1. Na4MgTe2Cl2 (space group I4/mmm): LDA volume of the conventional unit cell (Z = 2) 431.4 Å³
2. SrPdBr6 (space group R-3): N12 unit cell volume (hexagonal axes) 729.5 Å³, number of formula units Z 3
3. ZnInGaSe4 (space group I-4): GGA-PBEsol unit cell volume (Z = 2) 348.9 Å³, volume per atom 24.92 Å³
4. SmBiW2O9 (space group Pnma): optB86b-vdW unit-cell volume (52 atoms) 738.4 Å³
5. LiAs3 (space group C2/m): PET-OMAD-S (machine-learned potential) unit cell volume (8 atoms) 150.7 Å³, volume per atom 18.84 Å³
6. AuCu3-type ScPd3: r²SCAN unit-cell volume 62.80 Å³, number of formula units Z 1, volume per atom 15.70 Å³
7. Pb4Zr2Sb2O13 (space group Imm2): r²SCAN cell volume V (42 atoms) 611.8 Å³, volume per atom 14.57 Å³
8. CuVO3 (space group Im-3): GGA-PBEsol cell volume V 375.0 Å³, number of formula units Z 8, volume per atom 9.374 Å³
9. Ag2HgSnSe2S2 (space group C2): r2SCAN+rVV10 volume of the unit cell 413.0 Å³, number of formula units Z 2
10. Zn2AsBr (space group P2): PET-MAD-S 1.6+D3(BJ) (machine-learned potential) conventional cell volume (Z = 3) 272.5 Å³
11. B2 PdAl (space group Pm-3m): r2SCANh volume of the conventional unit cell (2 atoms) 28.22 Å³
12. α-GeTe (space group R3m): RPBE conventional cell volume (hexagonal axes) 177.8 Å³, number of atoms in the cell 6
13. KNiCrF6 (space group F-43m): r2SCAN+U+rVV10 cell volume 477.0 Å³, number of formula units Z 4
14. Mg24Zn4Ni3SnO32 (space group I4/mmm): r2SCANh unit-cell volume (128 atoms) 1219 Å³
15. Ti4Nb2Ni9 (space group Cm): r2SCAN+rVV10 volume of the unit cell 381.0 Å³, number of atoms in the cell 30
16. RbScGeCl6 (space group P312): r2SCAN+rVV10 unit cell volume 273.6 Å³, number of formula units Z 1